{"formula": "orthorhombic CeAl₂CmO₆", "sg": "Imm2", "xc": "r2SCAN+U", "energy separation between the spin-up and spin-down valence band maxima [eV]": 1.68, "energy of the other spin channel's band edge above the conduction band minimum [eV]": 0.12}
{"formula": "triclinic C₂₂H₁₆CuN₁₀O₆", "sg": "P-1", "xc": "r2SCAN+rVV10", "energy separation between the spin-up and spin-down valence band maxima [eV]": 0.13, "energy of the other spin channel's band edge above the conduction band minimum [eV]": 0.82}